Within r2SCAN+D3(BJ), HfZrIr$_4$ intermetallic (F$\bar{4}$3m, No. 216) is found to have a volume of the conventional unit cell of 395.9 Å³ and a number of formula units Z of 4.
aluminum nitride (AlN) (R3m, No. 160) was studied in MACE-MPA-0 (machine-learned potential), where its volume of the conventional unit cell (hexagonal axes, Z = 15) equals 321.3 Å³.
Within BLYP, tungsten boride (W$_5$B$_{21}$) (P6$_3$/m, No. 176) is found to have a volume of the conventional unit cell (Z = 2) of 457.6 Å³.
Cs$_2$AgSbCl$_6$ double perovskite was studied in r2SCAN-L, where its volume of the conventional unit cell (Z = 4) equals 1226 Å³.